Calculated properties

- cubic CdSe(110)/tetragonal CdSnAs₂(110) junction: r²SCAN+rVV10 W_sep 1.08 J m-2, shortest interatomic distance across the interface 2.58 Å, interface dipole 0.20 eV
- Pm-3m RuAl(111) on R3c BaB2O4(11-20): r²SCAN+rVV10 (remark: this method failed a lab check: work of separation) W_sep 1.18 J m-2
- Fd-3m ZnAl2O4(110) on P42/mnm SnO2(100): r²SCAN+rVV10 W_sep 2.06 J m-2, shortest interatomic distance across the interface 1.78 Å, interface dipole 0.05 eV
- I-4 ZnIn2Se4(100) on I4/mmm Ba2ZnN2(001): r²SCAN+rVV10 W_sep 1.14 J m-2, shortest interatomic distance across the interface 3.30 Å, interface dipole 3.43 eV
- cubic PbSe(100)/h-YInO₃(101̄0) junction: r²SCAN+rVV10 W_sep 1.22 J m-2, shortest interatomic distance across the interface 2.34 Å, interface dipole 0.839 eV
- Fm-3m Al(111) on P-421c Pd4S(110): r²SCAN+rVV10 W_sep 4.32 J m-2, shortest interatomic distance across the interface 2.45 Å, ΔΦ (Al relative to Pd₄S) -0.664 eV
- β-Ta₂N(101̄0)/tetragonal Sr₃SiO₅(110) junction: r²SCAN+rVV10 (remark: this method failed a lab check: work of separation) W_sep 2.09 J m-2
- Cmcm ZrGe2(010) on I41/amd NbBO4(110): r²SCAN+rVV10 (remark: this method failed a lab check: work of separation) W_sep 1.73 J m-2
- fcc Al(111)/cubic Ba₂MgWO₆(111) junction, coincidence cell 2: r²SCAN+rVV10 (remark: this method failed a lab check: work of separation) W_sep 1.11 J m-2
- fcc Pt(110)/orthorhombic Ag₂GeO₃(001) junction: r²SCAN+rVV10 (remark: this method failed a lab check: work of separation) W_sep 2.34 J m-2
- tetragonal Pd₄S(001)/L12 Ni₃Si(100) junction: r²SCAN+rVV10 W_sep 4.06 J m-2, shortest interatomic distance across the interface 2.45 Å, ΔΦ (Pd₄S relative to Ni₃Si) -0.400 eV
- Cu(001)/Al-terminated 312 MAX-structured Ti₃AlC₂(0001): r²SCAN+rVV10 W_sep 3.41 J m-2, work of adhesion Wad (at most 2γ_metal) 3.41 J m-2, contact angle θ 47 degrees, interfacial distance 1.86 Å
- tetragonal AlGaAs₂(100) [zincblende (110)]/tetragonal CuInSe₂(110) junction: r²SCAN+rVV10 W_sep 1.52 J m-2, shortest interatomic distance across the interface 2.35 Å, interface dipole -0.00429 eV
- perovskite PrScO₃(001)/tetragonal CuGaSe₂(110) junction, coincidence cell 2: r²SCAN+rVV10 W_sep 1.12 J m-2, shortest interatomic distance across the interface 1.87 Å, interface dipole -0.829 eV
- hexagonal MoN(101̄0)/oP₁₀-CrB₄(101) junction: r²SCAN+rVV10 W_sep 4.05 J m-2, shortest interatomic distance across the interface 1.56 Å, ΔΦ (MoN relative to CrB₄) -0.45 eV
- tetragonal SrNb₄O₆(001)/cubic CdS(100) junction: r²SCAN+rVV10 (remark: this method failed a lab check: work of separation) W_sep 1.04 J m-2
- Tl(0001)/B-terminated aluminium diboride-structured MgB₂(101̄4): r²SCAN+rVV10 W_sep 1.14 J m-2, work of adhesion Wad (at most 2γ_metal) 0.94 J m-2, contact angle θ 0 degrees, interfacial distance 1.18 Å
- spinel ZnAl₂S₄(111)/trigonal HfS₂(0001) junction: r²SCAN+rVV10 W_sep 0.529 J m-2, shortest interatomic distance across the interface 2.58 Å, interface dipole 0.451 eV
- hexagonal ScTe(101̄0)/cubic Fe(111) junction: r²SCAN+rVV10 W_sep 1.59 J m-2, shortest interatomic distance across the interface 2.56 Å, ΔΦ (ScTe relative to Fe) -0.25 eV
- Fd-3m Ti2C(100) on Fd-3m LiZn(100): r²SCAN+rVV10 W_sep 2.54 J m-2, shortest interatomic distance across the interface 2.01 Å, ΔΦ (Ti₂C relative to LiZn) 0.509 eV
- hexagonal Zr(101̄0)/orthorhombic GeAsSe(001) junction: r²SCAN+rVV10 (remark: this method failed a lab check: work of separation) W_sep 2.79 J m-2
- I-42d CuPN2(110) on P-3m1 ZrSe2(0001): r²SCAN+rVV10 W_sep 0.51 J m-2, shortest interatomic distance across the interface 2.47 Å, interface dipole 0.09 eV
- Fm-3m NaF(100) on I-42d AgInTe2(001): r²SCAN+rVV10 W_sep 0.128 J m-2, shortest interatomic distance across the interface 2.90 Å, interface dipole -0.486 eV
- Fm-3m TiN(100) on Pm-3m NdHg(100): r²SCAN+rVV10 W_sep 1.77 J m-2, shortest interatomic distance across the interface 2.49 Å, ΔΦ (TiN relative to NdHg) -0.379 eV
- rhombohedral Ge₄As₂Te₇(0001)/rhombohedral SnSb₂Te₄(0001) junction: r²SCAN+rVV10 W_sep 0.389 J m-2, shortest interatomic distance across the interface 3.61 Å
- Fm-3m Al(100) on P42/ncm AuI(001): r²SCAN+rVV10 (remark: this method failed a lab check: work of separation) W_sep 0.277 J m-2
- tetragonal ZrO₂(001)/monoclinic Sb₂AsS₂(201̄) junction: r²SCAN+rVV10 W_sep 0.39 J m-2, shortest interatomic distance across the interface 2.74 Å, interface dipole 0.03 eV
- bcc Ta(100)/orthorhombic Ag₃PS₄(110) junction: r²SCAN+rVV10 (remark: this method failed a lab check: work of separation) W_sep 3.75 J m-2
- half-Heusler YPtSb(110)/cubic AlP(110) junction: r²SCAN+rVV10 W_sep 1.24 J m-2, shortest interatomic distance across the interface 2.47 Å, interface dipole -1.36 eV
- Pnma PtSi(011) on Im-3m Li(110): r²SCAN+rVV10 W_sep 2.28 J m-2, shortest interatomic distance across the interface 2.47 Å, ΔΦ (PtSi relative to Li) 1.75 eV
- body-centered tetragonal In(101)/C15 MgCu₂(111) junction: r²SCAN+rVV10 W_sep 2.07 J m-2, shortest interatomic distance across the interface 2.54 Å, ΔΦ (In relative to MgCu₂) -0.493 eV
- 4H-CdBr₂(0001) [4H polytype]/tetragonal K₂PtCl₄(100) junction: r²SCAN+rVV10 W_sep 0.157 J m-2, shortest interatomic distance across the interface 3.40 Å, interface dipole 0.362 eV